formula & symmetry & case & theory & Cu–neighbour distance averaged over the 12 closest atoms [Å] \\
\hline
Cu5Pt5InPb & Pmm2 & periodic 2/2 multilayer & r2SCAN meta-GGA & 2.718 \\